CaCsF6Y (space group Imma, no. 74) by r2SCAN → hole mass (along a) 6.3 m_e, hole mass (along c) 41 m_e
Cu2NiAsO6 (space group C2/c) by r2SCAN+U → hole mass (at 7° from the normal to the bc plane) 2.9 m_e, hole mass (along b) 4.2 m_e, hole mass (at 7° from c) 5.2 m_e
C28H40N2 (space group P-1, no. 2) by r2SCAN+rVV10 → hole mass (at 15° from a) 7.3 m_e, hole mass (at 15° from [01−1]) 13 m_e, hole mass (at 8° from [111]) 17 m_e
MgNiSi2O6 (space group C2/c) by r2SCAN+U → hole mass (along a) 4.1 m_e, hole mass (normal to the ab plane) 16 m_e, hole mass (along b) 20 m_e
RbBa2Cr2F11 (space group I4/mmm) by r2SCAN+U → hole mass (in the ab plane) 31 m_e
Ca2La8Cr5Ti5O30 (space group P-1) by r2SCAN+U → hole mass (at 10° from a) 2.9 m_e, hole mass (at 11° from the normal to the ac plane) 6.5 m_e
CdO4U (space group Cmmm, no. 65) by r2SCAN → hole mass (along c) 3.3 m_e, hole mass (along a) 4.3 m_e, hole mass (along b) 6.0 m_e
C3H7ClN6 (space group C2/m, no. 12) by r2SCAN+rVV10 → hole mass (along b) 4.3 m_e, hole mass (at 3° from [10−1]) 4.6 m_e, hole mass (at 22° from the normal to the ab plane) 17 m_e
MoO2 (space group R3m, no. 160) by r2SCAN+U+rVV10 → hole mass (in the ab plane) 0.42 m_e, hole mass (along c) 1.7 m_e
C7H7Cl2CuNO (space group P-1, no. 2) by r2SCAN+rVV10 → hole mass (at 20° from [110]) 11 m_e, hole mass (at 24° from [101]) 24 m_e, hole mass (at 11° from [1−1−1]) 37 m_e
monoclinic GeP (space group C2/m, no. 12) by r2SCAN+rVV10 → hole mass (at 5° from a) 0.17 m_e, hole mass (along b) 0.90 m_e, hole mass (at 5° from the normal to the ab plane) 2.9 m_e
OsP4Ru (space group P2/m, no. 10) by r2SCAN → hole mass (at 8° from [101]) 0.34 m_e, hole mass (along b) 0.47 m_e, hole mass (at 16° from [10−1]) 0.74 m_e
MgZn4O5 (space group P3m1) by r2SCAN → hole mass (in the ab plane) 1.5 m_e
K3Sm2ErO6 (space group C2/m) by r2SCAN → hole mass (along a) 1.8 m_e, hole mass (along b) 1.9 m_e, hole mass (normal to the ab plane) 7.9 m_e
Cl10CoGd6 (space group P-1, no. 2) by r2SCAN+rVV10 → hole mass (at 8° from b) 5.3 m_e, hole mass (at 12° from a) 9.7 m_e, hole mass (at 11° from the normal to the ab plane) 25 m_e
C2H8Br2Si2 (space group Pbca, no. 61) by r2SCAN+rVV10 → hole mass (along a) 3.5 m_e, hole mass (along b) 4.2 m_e, hole mass (along c) 7.1 m_e
Ga2SeS2 (space group Cc) by r2SCAN → hole mass (at 7° from c) 0.52 m_e, hole mass (at 7° from the normal to the bc plane) 3.0 m_e, hole mass (along b) 5.4 m_e
As2BaO7Zn (space group P2_1/c, no. 14) by r2SCAN → hole mass (at 3° from c) 7.6 m_e, hole mass (along b) 15 m_e, hole mass (at 3° from the normal to the bc plane) 24 m_e
KScIn2Cl6 (space group R-3) by r2SCAN+rVV10 → hole mass (in the ab plane) 4.1 m_e, hole mass (along c) 2.5 m_e
Gd2O2Se (space group P63/mmc) by r2SCAN → hole mass (in the ab plane) 0.78 m_e, hole mass (along c) 4.0 m_e
AlGaS4Zn (space group I-4, no. 82) by r2SCAN → hole mass (in the ab plane) 1.2 m_e, hole mass (along c) 1.2 m_e
Ba2NiO6Po (space group C2/m, no. 12) by r2SCAN+U → hole mass (along b) 0.79 m_e, hole mass (at 20° from c) 14 m_e
C14H14N2O4Zn (space group P-1, no. 2) by r2SCAN+rVV10 → hole mass (at 21° from c) 10 m_e, hole mass (at 16° from the normal to the ac plane) 20 m_e, hole mass (at 25° from the normal to the bc plane) 38 m_e
AlLa3MnSe7 (space group P6_3, no. 173) by r2SCAN+rVV10 → hole mass (in the ab plane) 2.0 m_e, hole mass (along c) 3.2 m_e
Pd3Rb2Se4 (space group Fddd, no. 70) by r2SCAN+rVV10 → hole mass (along a) 1.2 m_e, hole mass (along b) 1.5 m_e, hole mass (along c) 11 m_e
Cs3NdDy2Te6 (space group C2/m) by r2SCAN+rVV10 → hole mass (along a) 0.38 m_e, hole mass (along b) 0.38 m_e, hole mass (normal to the ab plane) 2.6 m_e
ordered Cs1.5K0.5AgAs (space group Pm, no. 6) by r2SCAN+rVV10 → hole mass (at 11° from [10−1]) 1.5 m_e, hole mass (at 7° from [101]) 3.0 m_e, hole mass (along b) 4.0 m_e
BaO9RbScSi3 (space group P2_1/c, no. 14) by r2SCAN → hole mass (at 7° from a) 7.7 m_e, hole mass (at 7° from the normal to the ab plane) 16 m_e, hole mass (along b) 25 m_e
Cu2LaNdO2S2 (space group P4mm, no. 99) by r2SCAN → hole mass (in the ab plane) 0.90 m_e, hole mass (along c) 5.0 m_e
Bi2MgSnO6 (space group R3) by r2SCAN → hole mass (in the ab plane) 3.2 m_e, hole mass (along c) 3.5 m_e
C5H4N4O (space group P2_1/c, no. 14) by r2SCAN+rVV10 → hole mass (along b) 6.7 m_e, hole mass (normal to the bc plane) 7.5 m_e, hole mass (along c) 9.9 m_e
Ag2Cs2HfTe4 (space group C222, no. 21) by r2SCAN+rVV10 → hole mass (along b) 0.53 m_e, hole mass (along c) 1.0 m_e, hole mass (along a) 1.4 m_e